Calculated properties

VTi2NbSi8 in Amm2 by PBEsol -> cell volume V (Z = 2) 331.2 Å³
MgCo3B2 in P6_422, No. 181 by r2SCAN -> cell volume V 176.9 Å³, number of atoms in the cell 18
LuNiSi in Pnma, No. 62 by PBE -> cell volume V 194.8 Å³, number of atoms in the cell 12, volume per atom 16.23 Å³
CaRh2Sn7 in I4/mmm, No. 139 by r2SCAN+rVV10 -> cell volume V 459.6 Å³, number of formula units Z 2, volume per atom 22.98 Å³
Zr3Os2Pt in P-3m1, No. 164 by PBE -> cell volume V 108.5 Å³, number of atoms in the cell 6, volume per atom 18.08 Å³
Ba3Mg3(TeO6)(PO4)2 in P321 by HSE06 -> cell volume V (Z = 1) 334.0 Å³, volume per atom 14.52 Å³
tin(II) sulfide (SnS) in P2_1/m, No. 11 by rVV10 -> cell volume V (4 atoms) 102.5 Å³, volume per atom 25.62 Å³
MnFeNi2 in Pmmm, No. 47 by MEAM (force field) -> cell volume V (4 atoms) 46.40 Å³
Rb2Nb3F9 in C2/m by r2SCAN -> cell volume V 987.3 Å³, number of formula units Z 4
Na2YKI5Br in P1, No. 1 by PET-OMat-S (machine-learned potential) -> cell volume V (Z = 1) 430.1 Å³, volume per atom 43.01 Å³
rock-salt LiBr in Fm-3m by PBEsol -> cell volume V 158.4 Å³, number of atoms in the cell 8
Cd3Hg2S5 in I-4m2 by LDA -> cell volume V 485.6 Å³, number of atoms in the cell 20
Sb2Ga2P3As in P3m1, No. 156 by PET-OMAD-S (machine-learned potential) -> cell volume V 204.1 Å³, number of atoms in the cell 8
Ga2TeSe in R3m by rev-vdW-DF2 -> cell volume V (hexagonal axes, 12 atoms) 335.8 Å³
carbon ditelluride (CTe2) in Cmce, No. 64 by r2SCAN+D3(BJ) -> cell volume V (Z = 4) 409.9 Å³
LuYF6 in P-6m2 by r2SCAN -> cell volume V (8 atoms) 90.24 Å³
InGa3NSb3 in R3m, No. 160 by PET-OMAD-S (machine-learned potential) -> cell volume V (hexagonal axes, Z = 3) 587.0 Å³, volume per atom 24.46 Å³
La5Fe2B6 in R-3m, No. 166 by r2SCAN -> cell volume V (hexagonal axes, 39 atoms) 680.2 Å³
InGa3Al3P7 in R3m, No. 160 by GFN1-xTB (tight binding) -> cell volume V (hexagonal axes) 942.1 Å³, number of formula units Z 3
Mg3Rh4Ga in P4/mmm, No. 123 by MACE-MPA-0 (machine-learned potential) -> cell volume V (8 atoms) 119.5 Å³
W2TiAl in P4_2/mmc, No. 131 by PBEsol -> cell volume V (Z = 2) 122.4 Å³
W2V2Si3Ge in Pm, No. 6 by PBEsol -> cell volume V 112.4 Å³, number of formula units Z 1, volume per atom 14.05 Å³
MoNi3 in Pmmn, No. 59 by RPBE -> cell volume V 96.69 Å³, number of atoms in the cell 8, volume per atom 12.09 Å³
Cu4TiSe4 in P-43m, No. 215 by PBE -> cell volume V (Z = 1) 181.6 Å³